DFT results

According to SevenNet-0 (machine-learned potential), Ti2Ir2Co2ZnAl in P-4m2, #115 has a cell volume V (Z = 1) of 109.5 Å³.
At the OFR2 level, Ni7Al in Fm-3m shows a unit cell volume (32 atoms) of 339.8 Å³ and a volume per atom of 10.62 Å³.
According to r2SCAN+rVV10, TlC2O2 in Fmmm has a unit cell volume of 658.4 Å³ and a number of formula units Z of 8.
According to MACE-MPA-0 (machine-learned potential), SnSi2 in Imma, #74 has a cell volume (Z = 4) of 296.3 Å³.
At the r²SCAN level, Ta2VWC2 in P3m1, #156 shows a volume of the unit cell of 76.36 Å³ and a number of atoms in the cell of 6.
At the r2SCANh level, Ba3Fe3Ge2NbO14 in P321, #150 shows a volume of the conventional unit cell (23 atoms) of 341.6 Å³.
According to r²SCAN, MgCoRhS4 in Imma, #74 has a unit cell volume of 490.8 Å³, a number of atoms in the cell of 28 and a volume per atom of 17.53 Å³.
At the r²SCAN level, Zr2P3S in P4mm, #99 shows a cell volume of 101.9 Å³ and a number of formula units Z of 1.
At the r²SCAN level, Mg4In2N in I4_1/amd, #141 shows a unit cell volume of 508.2 Å³ and a number of formula units Z of 4.
At the r2SCAN+U level, NiU3O10 in P-1, #2 shows a unit cell volume (14 atoms) of 201.6 Å³ and a volume per atom of 14.40 Å³.
At the PET-MAD-S 1.6 (machine-learned potential) level, ordered Cd0.5Hg0.5S0.5Se0.5 in R3m, #160 shows a volume of the conventional unit cell (hexagonal axes, 12 atoms) of 330.0 Å³ and a volume per atom of 27.50 Å³.
At the AM05 level, Pb3CdS4 in Pmmm shows a volume of the unit cell of 194.8 Å³, a number of formula units Z of 1 and a volume per atom of 24.35 Å³.
At the r2SCAN+rVV10 level, SrPdCl6 in R-3m, #166 shows a volume of the conventional unit cell (hexagonal axes, 24 atoms) of 592.1 Å³.
At the r²SCAN level, LaPdSn in Pnma, #62 shows a cell volume V of 294.8 Å³, a number of atoms in the cell of 12 and a volume per atom of 24.57 Å³.
At the GGA-PBEsol level, Ni4PdGa3 in P4/mmm, #123 shows a unit cell volume of 96.00 Å³ and a number of formula units Z of 1.
According to GGA-PBEsol, ordered Sn0.75Si0.25O2 in R-3, #148 has a unit cell volume (hexagonal axes) of 372.4 Å³ and a number of atoms in the cell of 36.